Formula  Symmetry  Theory  r²SCAN energy gap with spin-orbit interaction [eV]
tetragonal K$_{3}$PdH$_{5}$  P4/mbm  r²SCAN+SOC  3.32